First-principles data

| Crystal | Symmetry | Theory | Birefringence | Optical index n |
|---|---|---|---|---|
| Cu2ZnSiSe3S | Cm | r²SCANh, of the electrons alone, at long wavelengths | 0.097 | 2.653 |
| Tc2GaAlSi2 | C2 | HSEsol, of the electrons alone, at long wavelengths | 0.840 | 4.541 |